DFT results

Ca2CrO6Sb (P2_1/c), double counting: following, kelvin: 600 by PBEsol+DMFT at 600 K, paramagnetic -> largest long-time local moment (z component, paramagnetic DMFT) 2.9 μB, maximum root-mean-square z component of the instantaneous local moment in DMFT 3.07 μB
Cl4CoCs (I4_1/a), double counting: fixed, kelvin: 600 by PBEsol+DMFT at 600 K with a fixed double counting, paramagnetic -> largest long-time local moment (z component, paramagnetic DMFT) 2.8 μB, maximum root-mean-square z component of the instantaneous local moment in DMFT 2.89 μB
CaCuO2 (Cmcm), double counting: following, kelvin: 600 by PBEsol+DMFT at 600 K, paramagnetic -> largest long-time local moment (z component, paramagnetic DMFT) 0.8 μB, maximum root-mean-square z component of the instantaneous local moment in DMFT 0.93 μB
F12Li4Ni3 (R-3), double counting: following, kelvin: 600 by PBEsol+DMFT at 600 K, paramagnetic -> largest long-time local moment (z component, paramagnetic DMFT) 3.6 μB, maximum root-mean-square z component of the instantaneous local moment in DMFT 3.67 μB